| Crystal | Symmetry | Functional | Energy above hull [meV/atom] | Cohesive energy [eV/atom] | Density [g/cm³] |
|---|---|---|---|---|---|
| CaLaFe2O6 | Pmn21 | r2SCAN | 5 | 5.77 | 5.64 |